Calculated properties

Calculations on MgZr(BO<sub>3</sub>)<sub>2</sub> (space group R-3) with r2SCAN yield a specific heat capacity at constant volume c<sub>V</sub> (T = 298 K) of 0.667 kJ/(kg K).
With r2SCAN, we obtain for Ag<sub>4</sub>P<sub>2</sub>S<sub>7</sub> (space group C2/c) a specific heat capacity at constant volume c<sub>V</sub> (T = 298 K) of 0.401 kJ/(kg K).